Computed values

We ran HSE06 hybrid DFT on In₂UMoO₈ in #65 and found that its max abs(m) in Mo atomic spheres is 1.04 μB.

We ran SevenNet-l3i5 (machine-learned potential) on Mg₆Te₅Se in #12 (uniaxial strain ε = -2.4% along [010]) and found that its E_strain is 3.223 meV/atom and its axial stress under uniaxial loading (tensile positive) is -1.688 GPa.

When Ba₃P₁₄ in #14 is calculated with r2SCAN shifted to the HSE06 gap, the n∞ is 2.74, the ε∞ is 7.53, the index of refraction at 589 nm is 3.05, the zero-frequency electronic birefringence Δn(0) is 0.068, the Δn(589 nm) is 0.125 and the photon energy at which the direct absorption coefficient reaches 1 μm⁻¹ is 2.57 eV.

When CaMgSiO₄ olivine is calculated with BEEF-vdW, the shear modulus (isotropic average) is 54.3 GPa, the effective isotropic Young modulus Y is 137 GPa, the isotropic Poisson ratio ν is 0.264, the elastic stiffness constant C11 is 143 GPa, the elastic stiffness constant C12 is 68.0 GPa and the elastic stiffness constant C13 is 51.2 GPa. As measured, CaMgSiO4 (Pnma) has a shear modulus of 55.2 GPa (monticellite (olivine), single crystal, 298 K, isotropic average).

We ran r2SCAN meta-GGA on Mg₂TaN₃ in #36 and found that its θD from the mean sound velocity is 448.2 K.

We ran HSE06+SOC on CdI2-type HfSe₂ and found that its intrinsic Seebeck coefficient along the a axis at 600 K is -76 uV/K, its intrinsic Seebeck coefficient along the a axis at 900 K is -109 uV/K, its Seebeck tensor component Scc at 600 K without doping is 571 uV/K and its Seebeck tensor component Scc at 900 K without doping is 483 uV/K.

When BaCa₂SbAs in #99 is calculated with r2SCAN+rVV10, the average atomic basin volume of barium from Bader analysis is 34.7 Å^3, the average atomic basin volume of calcium from Bader analysis is 16.6 Å^3, the average atomic basin volume of antimony from Bader analysis is 70.0 Å^3 and the average atomic basin volume of arsenic from Bader analysis is 58.0 Å^3.

When Pna2₁ MgSiN₂ (100) covered by P6₃mc ZnO (10-10) is calculated with r2SCAN+rVV10, the ideal work of separation is 3.61 J/m², the closest atomic contact across the interface is 1.72 Å and the interface dipole potential step ΔV is 0.00344 eV.

We ran r2SCAN+D3(BJ) on Lu₂OIBr in #12 and found that its avg. 1NN shell distance (Lu site) is 2.221 Å.

We ran r2SCAN meta-GGA on ordered AgTa₀.₅Nb₀.₅O₃ in #123 and found that its formation energy per atom is -2.13 eV atom⁻¹.

We ran HSE06+SOC on electron transport in chalcopyrite CuAlSe₂ and found that its max. power factor/τ (T = 300 K) is 1.6 ×10¹⁰ W/(m K² s), its max. power factor/τ (T = 600 K) is 5.2 ×10¹⁰ W/(m K² s) and its max. power factor/τ (T = 900 K) is 15 ×10¹⁰ W/(m K² s).

We ran r2SCAN meta-GGA on CuScAs₂O₇ in #5 (remark: signs depend on the cell's orientation) and found that its 12 component of the linear electro-optic tensor r is 0.85 pm/V and its 32 component of the linear electro-optic tensor r is -0.36 pm/V.